DFT results

Calculations on F-43m CdSe(110) on Fd-3m La2Hf2O7(110) with r²SCAN+rVV10 with HSE06 band edges yield a band offset VBM(CdSe) − VBM(La2Hf2O7) of 1.45 eV and a band offset CBM(CdSe) − CBM(La2Hf2O7) of -3.06 eV. Calculations on 2H-copper aluminum oxide (10-10) [P63/mmc] (9.9-Å-thick slab) with DFT (PBEsol) yield a surface electron affinity χ of 3.41 eV. With r2SCAN meta-GGA, we obtain for Ba2LaSbO6 [R-3] an effective mass of electrons of 0.73 mₑ. With r²SCAN+rVV10 with HSE06 band edges, we obtain for the Mo0.75W0.25Te2/ZrSeS vdW heterojunction (remark: unreliable, as it has next to no gap) a band offset CBM(Mo0.75W0.25Te2) − CBM(ZrSeS) of 1.07 eV.